orthorhombic WMo2 (Fmmm, orthorhombic)
functional: PET-OMat-S (machine-learned potential)
cell volume: 191.0 Å³
number of formula units Z: 4

rhombohedral TiBiScRuO6 (R3, rhombohedral)
functional: SevenNet-l3i5 (machine-learned potential)
cell volume (hexagonal axes, Z = 3): 374.0 Å³

orthorhombic In3Ga2P3As2 (Imm2, orthorhombic)
functional: SevenNet-0 (machine-learned potential)
unit cell volume: 504.3 Å³
number of formula units Z: 2

B2 AuZn
functional: DFT-r2SCAN
unit cell volume: 31.28 Å³
number of formula units Z: 1

monoclinic InAlN2 (Cm, monoclinic)
functional: DFT-PBE
unit cell volume: 314.8 Å³
number of formula units Z: 6

hexagonal Ti2S (P6_3/mmc, hexagonal)
functional: LAK
unit cell volume: 99.14 Å³
number of atoms in the cell: 6
volume per atom: 16.52 Å³

natrotantite (Na2Ta4O11)
functional: DFT-r2SCAN
cell volume V (hexagonal axes): 1226 Å³
number of atoms in the cell: 102

monoclinic Ni3Ag3In2 (Pm, monoclinic)
functional: PET-OMat-S (machine-learned potential)
volume of the unit cell (Z = 1): 126.7 Å³
volume per atom: 15.84 Å³

tetragonal Ag2Si (P4/nmm, tetragonal)
functional: DFT-PBEsol
unit-cell volume (6 atoms): 100.6 Å³
volume per atom: 16.76 Å³

monoclinic Nb2Ta3C5 (C2/m, monoclinic)
functional: PET-MAD-S 1.6 (machine-learned potential)
unit cell volume: 223.6 Å³
number of formula units Z: 2

rhombohedral magnesium aluminium oxide (R3m, rhombohedral)
functional: LAK
unit cell volume (hexagonal axes, Z = 6): 396.6 Å³

orthorhombic MgZn3O4 (Imm2, orthorhombic)
functional: rigid-ion Morse (force field)
unit cell volume: 174.1 Å³
number of atoms in the cell: 16